| crystal | space group | theory | atomic volume [Å3/atom] |
|---|---|---|---|
| Cs3RbSe2 (cesium rubidium selenide) | P-4m2, No. 115 | SevenNet-l3i5 (machine-learned potential) | 49.9 |
| Pb2Sn4Se5Te | P3m1, No. 156 | LDA | 26.9 |